Computed values

w-AlN, Zn-Si pair (Zn_Al–Si_Al) by hybrid DFT (HSE06) (remark: at or just beyond a band edge in HSE06) → transition level above valence band (0/-2) 5.95 eV, transition level below conduction band (0/-2) -0.35 eV
reidite (ZrSiO4), O-site Cl by r²SCAN with HSE06 band edges (remark: further charges may be stable) → transition level above valence band (+1/0) 4.96 eV, transition level below conduction band (+1/0) 1.02 eV
HfZrO4 (space group Pc), Si on Hf's site next to W on Hf's site, an ordered alloy by PBE0 (remark: some electrons of Si_Hf–W_Hf(-3) may be the host's own) → transition level above valence band (-1/-3) 5.43 eV
brannerite-type ZnV2O6 (space group C2/m), Zn monovacancy by r²SCAN with HSE06 band edges → transition level above valence band (+4/+3) 0.33 eV, transition level below conduction band (+4/+3) 3.48 eV, transition level above valence band (+3/+2) 0.90 eV, transition level below conduction band (+3/+2) 2.91 eV, transition level above valence band (+2/-2) 1.45 eV, transition level below conduction band (+2/-2) 2.37 eV
Ba3Al2F12 (space group Pnnm), Al-site Ti by hybrid DFT (HSE06) → transition level above valence band (+1/0) 4.04 eV, transition level below conduction band (+1/0) 5.17 eV, transition level above valence band (0/-1) 6.90 eV, transition level below conduction band (0/-1) 2.31 eV, transition level above valence band (-1/-3) 8.50 eV, transition level below conduction band (-1/-3) 0.71 eV
1T-SnSe2 (space group P-3m1), Se-site As by r²SCAN+rVV10 with HSE06 band edges → transition level above valence band (+3/+1) 0.75 eV, transition level below conduction band (+3/+1) 0.55 eV, transition level above valence band (+1/-1) 0.81 eV, transition level below conduction band (+1/-1) 0.50 eV
ordered Ga0.5Al0.5P (space group R3m), P-on-Ga antisite defect by DD-RSH-CAM → transition level above valence band (+2/+1) 1.32 eV, transition level below conduction band (+2/+1) 1.06 eV, transition level above valence band (+1/0) 1.41 eV, transition level below conduction band (+1/0) 0.96 eV, transition level above valence band (0/-1) 2.29 eV, transition level below conduction band (0/-1) 0.08 eV
ordered Hf0.875Zr0.125O2 (space group P-1), interstitial Hf by r²SCAN with HSE06 band edges (remark: further charges may be stable) → transition level above valence band (+4/+3) 3.28 eV, transition level below conduction band (+4/+3) 2.31 eV, transition level above valence band (+3/+2) 3.85 eV, transition level below conduction band (+3/+2) 1.73 eV, transition level above valence band (+2/+1) 4.22 eV, transition level below conduction band (+2/+1) 1.37 eV
stannite Cu2CdSiTe4, Te monovacancy by DD-RSH-CAM → transition level above valence band (+1/0) 0.16 eV, transition level below conduction band (+1/0) 1.35 eV, transition level above valence band (0/-1) 1.16 eV, transition level below conduction band (0/-1) 0.34 eV, transition level above valence band (-1/-2) 1.22 eV, transition level below conduction band (-1/-2) 0.29 eV
a-In0.4O0.6, In-site Sb, mean over sites by DFT (r2SCAN) (remark: the same calculation in HSE06 failed its lab check; a learned potential made the glass) → transition level above valence band (+2/0) 1.83 eV
LaYTe3 (space group Cmcm), La-site Zr by hybrid DFT (HSE06) → transition level above valence band (+1/0) 0.55 eV, transition level below conduction band (+1/0) 0.02 eV
MgCd4S5 (space group I-4), Ce on Cd's site by r²SCAN+rVV10 with HSE06 band edges (remark: further charges may be stable) → transition level above valence band (+2/+1) 0.10 eV, transition level below conduction band (+2/+1) 2.48 eV